* amorphous Si15Se85: r2SCAN (remark: a learned potential made the glass) DC dielectric constant 6.861